Calculations on monoclinic MgTi2O5 (space group C2/c) with r2SCAN+U yield a r2SCAN+U BTE 4ph share of heat-carrying phonon scattering at T = 600 K of 10.9 %.